[r2SCAN] Ni7Pt in Fm-3m: field gradient Vzz (Pt) = 0.00 ×10²¹ V/m²
[r2SCAN] tetragonal In4CuTi5 in P4/mmm, #123: field gradient Vzz (Cu) = -2.95 ×10²¹ V/m², field gradient's asymmetry (Cu) = 0.00, quadrupole coupling size (Cu) = 15.7 MHz, highest NQR line (Cu) = 7.84 MHz
[r2SCAN] tetragonal Ga3Rh4MgCa2 in P-4m2, #115: field gradient Vzz (Ca) = 0.10 ×10²¹ V/m², field gradient's asymmetry (Ca) = 0.57, quadrupole coupling size (Ca) = 0.097 MHz, highest NQR line (Ca) = 0.020 MHz, field gradient Vzz (Mg) = 0.37 ×10²¹ V/m², field gradient's asymmetry (Mg) = 0.00
[r²SCAN+rVV10] monoclinic C10H13Cl3CoN4 in Cc, #9: field gradient Vzz (Co) = -4.34 ×10²¹ V/m², field gradient's asymmetry (Co) = 0.50, quadrupole coupling size (Co) = 44.0 MHz, highest NQR line (Co) = 9.19 MHz
[r2SCAN] monazite LaPO4: field gradient Vzz (La) = 9.54 ×10²¹ V/m², field gradient's asymmetry (La) = 0.70, quadrupole coupling size (La) = 47.5 MHz, highest NQR line (La) = 9.64 MHz, field gradient Vzz (P) = -0.97 ×10²¹ V/m², field gradient's asymmetry (P) = 0.63
[r²SCAN+rVV10] monoclinic PbAgRbCl4 in P2_1/m, #11: field gradient Vzz (Pb) = 10.0 ×10²¹ V/m², field gradient's asymmetry (Pb) = 0.07
[r2SCAN] trigonal Ni2AgTe3 in P-3m1, #164: field gradient Vzz (Ag) = -2.40 ×10²¹ V/m², field gradient's asymmetry (Ag) = 0.00, field gradient Vzz (Te) = 14.3 ×10²¹ V/m², field gradient's asymmetry (Te) = 0.82
[r²SCAN+rVV10] LiTl2SrI5 in Cmc21: field gradient Vzz (Li) = 0.068 ×10²¹ V/m², field gradient's asymmetry (Li) = 0.30, quadrupole coupling size (Li) = 0.066 MHz, highest NQR line (Li) = 0.033 MHz, field gradient Vzz (Sr) = 1.16 ×10²¹ V/m², field gradient's asymmetry (Sr) = 0.88
[r2SCAN] orthorhombic Zn10Ag2Sc in Fmmm, #69: field gradient Vzz (Sc) = 0.62 ×10²¹ V/m², field gradient's asymmetry (Sc) = 0.04, quadrupole coupling size (Sc) = 3.29 MHz, highest NQR line (Sc) = 0.704 MHz, field gradient Vzz (Ag) = 5.39 ×10²¹ V/m², field gradient's asymmetry (Ag) = 0.68
[r²SCAN+rVV10] monoclinic Cu2CsAtCl2 in P2_1/m, #11: field gradient Vzz (Cs) = 2.39 ×10²¹ V/m², field gradient's asymmetry (Cs) = 0.52, quadrupole coupling size (Cs) = 0.199 MHz, highest NQR line (Cs) = 0.041 MHz, field gradient Vzz (Cu) = 2.88 ×10²¹ V/m², field gradient's asymmetry (Cu) = 0.50
[r²SCAN+U] monoclinic NpRb2CsCl6 in P2_1/c, #14: field gradient Vzz (Cs) = -4.74 ×10²¹ V/m², field gradient's asymmetry (Cs) = 0.57, quadrupole coupling size (Cs) = 0.393 MHz, highest NQR line (Cs) = 0.081 MHz, field gradient Vzz (Rb) = 2.95 ×10²¹ V/m², field gradient's asymmetry (Rb) = 0.62
[r2SCAN] tetragonal Y2GeS in I4_1/amd, #141: field gradient Vzz (S) = 0.59 ×10²¹ V/m², field gradient's asymmetry (S) = 0.00, quadrupole coupling size (S) = 0.986 MHz, highest NQR line (S) = 0.493 MHz
[r2SCAN] orthorhombic Pd8Mg2Te in Immm, #71: field gradient Vzz (Mg) = -0.38 ×10²¹ V/m², field gradient's asymmetry (Mg) = 0.29, quadrupole coupling size (Mg) = 1.83 MHz, highest NQR line (Mg) = 0.539 MHz, field gradient Vzz (Te) = 10.2 ×10²¹ V/m², field gradient's asymmetry (Te) = 0.89
[r²SCAN+rVV10] monoclinic LiCSO3F3 in P2_1/c, #14: field gradient Vzz (Li) = -0.068 ×10²¹ V/m², field gradient's asymmetry (Li) = 0.79, quadrupole coupling size (Li) = 0.066 MHz, highest NQR line (Li) = 0.036 MHz, field gradient Vzz (C) = -3.17 ×10²¹ V/m², field gradient's asymmetry (C) = 0.04
[r2SCAN] trigonal Sr6N3H2I in P-3m1, #164: field gradient Vzz (H) = 0.015 ×10²¹ V/m², field gradient's asymmetry (H) = 0.00, quadrupole coupling size (H) = 0.0010 MHz, highest NQR line (H) = 0.0008 MHz, field gradient Vzz (I) = 22.8 ×10²¹ V/m², field gradient's asymmetry (I) = 0.00
[r2SCAN] Zn2GeSe4 in I-42m: field gradient Vzz (Zn) = 0.47 ×10²¹ V/m², field gradient's asymmetry (Zn) = 0.00, quadrupole coupling size (Zn) = 1.38 MHz, highest NQR line (Zn) = 0.414 MHz, field gradient Vzz (Ge) = 0.24 ×10²¹ V/m², field gradient's asymmetry (Ge) = 0.00
[r²SCAN+rVV10] trigonal CdSb4Se7 in P-3m1, #164: field gradient Vzz (Cd) = 0.104 ×10²¹ V/m², field gradient's asymmetry (Cd) = 0.00
[r²SCAN+rVV10] monoclinic LaBaSb2Te6 in P2_1/c, #14: field gradient Vzz (Ba) = 4.61 ×10²¹ V/m², field gradient's asymmetry (Ba) = 0.42, quadrupole coupling size (Ba) = 26.3 MHz, highest NQR line (Ba) = 13.5 MHz, field gradient Vzz (La) = -3.35 ×10²¹ V/m², field gradient's asymmetry (La) = 0.73
[r²SCAN+rVV10] monoclinic HfAc2Cs2S6 in C2/m, #12: field gradient Vzz (Hf) = -2.62 ×10²¹ V/m², field gradient's asymmetry (Hf) = 0.14, quadrupole coupling size (Hf) = 213 MHz, highest NQR line (Hf) = 45.7 MHz
[r2SCAN] hexagonal Sn2RuSc6 in P-62m, #189: field gradient Vzz (Ru) = 8.24 ×10²¹ V/m², field gradient's asymmetry (Ru) = 0.00, quadrupole coupling size (Ru) = 91.7 MHz, highest NQR line (Ru) = 27.5 MHz, field gradient Vzz (Sn) = 4.68 ×10²¹ V/m², field gradient's asymmetry (Sn) = 0.00
[r2SCAN] orthorhombic Al5CuPt6 in Immm, #71: field gradient Vzz (Cu) = -3.13 ×10²¹ V/m², field gradient's asymmetry (Cu) = 0.29, quadrupole coupling size (Cu) = 16.7 MHz, highest NQR line (Cu) = 8.44 MHz
[r2SCAN] trigonal MnAcIO6 in P312, #149: field gradient Vzz (I) = -0.043 ×10²¹ V/m², field gradient's asymmetry (I) = 0.56, quadrupole coupling size (I) = 0.711 MHz, highest NQR line (I) = 0.202 MHz, field gradient Vzz (O) = 13.8 ×10²¹ V/m², field gradient's asymmetry (O) = 0.18
[r2SCAN] monoclinic Co2Zr3Si4 in C2/m, #12: field gradient Vzz (Co) = 5.16 ×10²¹ V/m², field gradient's asymmetry (Co) = 0.77, quadrupole coupling size (Co) = 52.4 MHz, highest NQR line (Co) = 10.5 MHz
[r2SCAN] hexagonal TaPbS2 in P6_3/mmc, #194: field gradient Vzz (S) = 0.99 ×10²¹ V/m², field gradient's asymmetry (S) = 0.00, quadrupole coupling size (S) = 1.66 MHz, highest NQR line (S) = 0.831 MHz